First-principles data

| compound | space group | functional | superconducting temperature by anisotropic Eliashberg theory in r2SCAN [K] |
|---|---|---|---|
| Nb7PbZr2 | R-3m, #166 | anisotropic Eliashberg theory in r2SCAN | 9.2 |
| V8Sn | I4/mmm | anisotropic Eliashberg theory in r2SCAN | 13.7 |
| LaRhAuGe2 | P4/nmm | anisotropic Eliashberg theory in r2SCAN | 2.2 |